[r2SCAN+rVV10] C22H28Br2N4O2PtS2 (No. 2): energy above the hull (EAH) = 168 meV/atom, atomisation energy per atom = 4.69 eV/atom, calculated density = 2.15 g/cc, formation energy with SOC = -0.180 eV/atom
[DFT-r2SCAN] Ag3 As1 Se3 (No. 15): energy above the hull (EAH) = 6 meV/atom, atomisation energy per atom = 2.87 eV/atom, calculated density = 6.24 g/cc
[DFT-r2SCAN] Al1 Bi1 Hf2 Pt2 (No. 122): energy above the hull (EAH) = 0.0 meV/atom, atomisation energy per atom = 5.96 eV/atom, calculated density = 12.88 g/cc, formation energy with SOC = -0.944 eV/atom
[r2SCAN+rVV10] I3 O8 Rb1 (No. 81): energy above the hull (EAH) = 22 meV/atom, atomisation energy per atom = 2.92 eV/atom, calculated density = 4.86 g/cc, formation energy with SOC = -0.576 eV/atom
[r2SCAN+U] Bi1 Fe1 La1 O6 Zn1 (No. 7): energy above the hull (EAH) = 136 meV/atom, calculated density = 6.90 g/cc, formation energy with SOC = -1.943 eV/atom
[DFT-r2SCAN] KInP2O7 (potassium indium diphosphate) (No. 14): energy above the hull (EAH) = 0.0 meV/atom, atomisation energy per atom = 5.11 eV/atom, calculated density = 3.45 g/cc
[r2SCAN+rVV10] Cs1 Lu1 Rb2 Te3 (No. 12): energy above the hull (EAH) = 66 meV/atom, atomisation energy per atom = 3.44 eV/atom, calculated density = 4.21 g/cc, formation energy with SOC = -1.358 eV/atom
[DFT-r2SCAN] zircon-type ytterbium orthovanadate: energy above the hull (EAH) = 0.0 meV/atom, atomisation energy per atom = 6.08 eV/atom, calculated density = 6.20 g/cc
[DFT-r2SCAN] apatite-type Sr5H(PO4)3: energy above the hull (EAH) = 0.0 meV/atom, atomisation energy per atom = 5.65 eV/atom, calculated density = 4.02 g/cc
[r2SCAN+rVV10] Ba2 Hf1 Te5 Zn1 (No. 36): energy above the hull (EAH) = 29 meV/atom, atomisation energy per atom = 4.17 eV/atom, calculated density = 6.32 g/cc, formation energy with SOC = -1.350 eV/atom
[DFT-r2SCAN] F6 Mg1 Zn2 (No. 162): energy above the hull (EAH) = 32 meV/atom, atomisation energy per atom = 4.08 eV/atom, calculated density = 4.48 g/cc
[r2SCAN+rVV10] C32H20Br4N6NiS4 (P-1): energy above the hull (EAH) = 355 meV/atom, atomisation energy per atom = 5.07 eV/atom, calculated density = 2.00 g/cc
[DFT-r2SCAN] Ba3Lu2O6 (I4/mmm): energy above the hull (EAH) = 16 meV/atom, atomisation energy per atom = 6.16 eV/atom, calculated density = 7.20 g/cc
[r2SCAN+U+rVV10] H10 Ni1 O16 P4 (No. 2): energy above the hull (EAH) = 0.0 meV/atom, calculated density = 2.60 g/cc
[r2SCAN+rVV10] C7H11ClN2O2S (No. 2): energy above the hull (EAH) = 233 meV/atom, atomisation energy per atom = 4.42 eV/atom, calculated density = 1.57 g/cc
[DFT-r2SCAN] Cs2 O2 Zn1 (No. 14): energy above the hull (EAH) = 0.0 meV/atom, atomisation energy per atom = 3.14 eV/atom, calculated density = 5.07 g/cc
[r2SCAN+U] K2 Mn2 O15 Si4 Zn4 (No. 44): energy above the hull (EAH) = 10 meV/atom, calculated density = 3.60 g/cc
[r2SCAN+U] O4 V2 Zn1 (No. 1): energy above the hull (EAH) = 49 meV/atom, calculated density = 5.13 g/cc; vs experimental value: O4 V2 Zn1 (Fd-3m): density = 5100 kg/m³
[r2SCAN+rVV10] Ba2 Sb4 Sr3 (No. 14): energy above the hull (EAH) = 0.0 meV/atom, atomisation energy per atom = 3.68 eV/atom, calculated density = 5.11 g/cc, formation energy with SOC = -1.296 eV/atom
[r2SCAN+rVV10] Cu1 K5 O2 Po1 (No. 123): energy above the hull (EAH) = 0.0 meV/atom, atomisation energy per atom = 3.07 eV/atom, calculated density = 3.21 g/cc, formation energy with SOC = -1.167 eV/atom
[DFT-r2SCAN] K1 Nd1 O8 S2 (No. 2) (remark: 4f levels left out): energy above the hull (EAH) = 5 meV/atom, calculated density = 3.92 g/cc; vs experimental value: density = 3.7 g/cm³ (triclinic, pycnometry)
[r2SCAN+rVV10] C24H46Cl2P2Pt (No. 2): energy above the hull (EAH) = 54 meV/atom, atomisation energy per atom = 4.31 eV/atom, calculated density = 1.77 g/cc, formation energy with SOC = -0.199 eV/atom
[r2SCAN+rVV10] Hg3OCl2 (P-1): energy above the hull (EAH) = 65 meV/atom, atomisation energy per atom = 1.86 eV/atom, calculated density = 7.50 g/cc, formation energy with SOC = -0.579 eV/atom
[r2SCAN+rVV10] Cr1 K2 Se4 Zn2 (No. 12): energy above the hull (EAH) = 8 meV/atom, atomisation energy per atom = 3.23 eV/atom, calculated density = 4.37 g/cc